Calculated properties

YBO2Se (space group Cmc21), at 300 K
functional: DFT-r2SCAN
median group speed of heat-conducting phonon modes: 3.6 km s⁻¹

HfGeS4 (space group Cmc21), calculated at 300 K
functional: r2SCAN+rVV10
v_median of heat carriers along the axis of largest κ: 2.2 km s⁻¹
median phonon scattering time for heat-carrying modes in the direction of best heat conduction: 19 ps